crystal & symmetry & method & result \\
\hline
C2N4Si & Pm, No. 6 & DFT (PBEsol) & unit cell volume (14 atoms) 105.2 Å³ \\
GeHfO8SiSn & Pmmm, No. 47 & MACE-MPA-0 (machine-learned potential) & unit cell volume 130.7 Å³; number of atoms in the cell 12; volume per atom 10.89 Å³ \\
Ba2SiO4 & P21/m & r2SCAN meta-GGA & unit cell volume 248.5 Å³; number of atoms in the cell 14; volume per atom 17.75 Å³ \\
HfZrO4 & P21 & DFT (PBEsol) & unit cell volume 133.2 Å³; number of atoms in the cell 12 \\
AgNb8 & I4/mmm, No. 139 & vdW-DF2 & unit cell volume (18 atoms) 347.7 Å³ \\
Ba5As3 & P63/mcm & r2SCAN meta-GGA & unit cell volume (Z = 2) 606.8 Å³ \\
R8 Si & R-3 & Tersoff (force field) & unit cell volume (hexagonal axes) 436.6 Å³; number of atoms in the cell 24 \\
InGa2P2As & Cm & SCAN+rVV10 & conventional cell volume 270.7 Å³; number of formula units Z 2; volume per atom 22.56 Å³ \\
CsRbPtC2 & P3m1 & MACE-MPA-0 (machine-learned potential) & unit cell volume (5 atoms) 138.1 Å³; volume per atom 27.63 Å³ \\
CoFe & R-3m, No. 166 & DFT (PBEsol) & unit-cell volume (hexagonal axes, 6 atoms) 65.26 Å³ \\
Al2Cu2GaNiSc2Zr & Amm2, No. 38 & HSE06 hybrid DFT & unit cell volume (Z = 2) 292.5 Å³ \\
MgFeGe & P4/nmm & r2SCAN meta-GGA & unit cell volume (Z = 2) 96.12 Å³; volume per atom 16.02 Å³ \\
C3Cr2SiTi2 & P3m1, No. 156 & SevenNet-0 (machine-learned potential) & unit cell volume (16 atoms) 169.8 Å³; volume per atom 10.61 Å³ \\
Fe4Mg9Sm11 & Cmmm, No. 65 & DFT (PBE) & cell volume V (Z = 2) 1232 Å³ \\
Ag3RbS2 & C2/m, No. 12 & AM05 & unit cell volume 545.7 Å³; number of formula units Z 4 \\
As2GaIn3P2 & Pmm2, No. 25 & DFT (PBEsol) & volume of the conventional unit cell 202.4 Å³; number of formula units Z 1 \\